DFT results

We ran DFT (r2SCAN) on a (010)-oriented surface of ordered Mg0.5Hg0.5F2 in P21/c, No. 14 and found that its specific surface energy is 0.64 J m⁻².
We ran DFT (r2SCAN) on the (11-20) surface of TiCoGe in P-62m and found that its specific surface energy is 2.37 J m⁻².